Be3K4O5 (C2/c), holes by r2SCAN + SOC (remark: The holes are so heavy that they may hop rather than move in bands, which the calculation assumes) → Seebeck coefficient at 900 K (doping 1e+18 per cm³) 894 μV/K, Seebeck coefficient at 900 K (doping 1e+19 per cm³) 697 μV/K, Seebeck coefficient at 900 K (doping 1e+20 per cm³) 498 μV/K, Seebeck coefficient at 900 K (doping 1e+21 per cm³) 302 μV/K